* Hf₆NiGe₂ (space group P6̄2m, no. 189): DFT-r2SCAN DOS at the Fermi level 0.74 per eV per atom
* Y₂HfIr₄Si₃ (space group P4̄m2, no. 115): DFT-r2SCAN average partial charge on yttrium by Bader partitioning 1.81 e, average partial charge on hafnium by Bader partitioning 1.60 e, average partial charge on iridium by Bader partitioning -1.81 e, average partial charge on silicon by Bader partitioning 0.68 e
* MgInAlGeAs₄ (space group I4̄, no. 82): DFT-r2SCAN ρ 4.47 g/cc, decomposition energy (negative if stable) 13 meV per atom, atomization energy per atom 3.31 eV atom⁻¹
* LaMgAl₁₁O₁₉ (space group P6₃mc, no. 186): DFT-r2SCAN electric field gradient (EFG) V_zz at lanthanum nuclei -11.2 ×10²¹ V/m², La quadrupolar asymmetry parameter η_Q 0.00, magnitude of the La quadrupole coupling constant 55.6 MHz, highest-frequency La NQR line 11.9 MHz, electric field gradient (EFG) V_zz at magnesium nuclei 0.42 ×10²¹ V/m², Mg quadrupolar asymmetry parameter η_Q 0.00
* La₄Bi₂O₉ (space group P1, no. 1), n-type carriers: r2SCAN + SOC thermoelectric power at 600 K and a carrier density of 1e+18 cm⁻³ -654 μV K⁻¹, thermoelectric power at 600 K and a carrier density of 1e+19 cm⁻³ -457 μV K⁻¹, thermoelectric power at 600 K and a carrier density of 1e+20 cm⁻³ -263 μV K⁻¹, thermoelectric power at 600 K and a carrier density of 1e+21 cm⁻³ -93 μV K⁻¹
* Cs₃Rb₂KI₆ (space group C2/m, no. 12): r2SCAN+rVV10 mean atomic volume 51.4 Å³/atom
* KV2SbO8 (space group Pnma): DFT-r2SCAN ΔE(VB1–VB2) 0.00 eV
* NaSbO₃ (space group I4₁, no. 80): DFT-r2SCAN bulk elastic modulus 47 GPa
* In₂GaAlAs₄ (space group P3m1, no. 156): BEEF-vdW E_form -0.28 eV atom⁻¹
* S₄O₄ (space group Immm, no. 71): r2SCAN+rVV10 E_form -0.60 eV atom⁻¹
* (101̄4)-oriented RbTbSe₂ surface (space group R3̄m, no. 166), outermost layer Se, subsurface RbTb, from the bulk band edges: r2SCAN+rVV10 (remark: 4f levels left out) surface ionisation energy 4.81 eV
* W₂MoSe₂S₄ (space group P6̄m2, no. 187), Se vacancy defect: DD-RSH-CAM charge-state transition level (0/1−) referenced to the VBM 1.38 eV, charge-state transition level (0/1−) under the CBM 0.18 eV
* La₂Ni₃Ga (space group P6₃/mmc, no. 194): DFT-r2SCAN reflectance dip wavelength 440 nm, dip reflectance 51 %
* Y₂GaSe (space group R3̄m, no. 166): DFT-r2SCAN real part of the dielectric function at 633 nm -2.0, optical dielectric constant (imaginary part, 633 nm) 11
* Y2Mn2Co15 (space group R-3m): DFT-r2SCAN saturation magnetization 1.50 T, spin polarization P at the Fermi energy -46 %
* ScAuIn (space group P63/mmc): DFT-r2SCAN scandium 3d density of states at the Fermi energy per eV per scandium atom 0.77, gold 5d density of states at the Fermi energy per eV per gold atom 0.085, indium 5s density of states at the Fermi energy per eV per indium atom 0.051, indium 5p density of states at the Fermi energy per eV per indium atom 0.29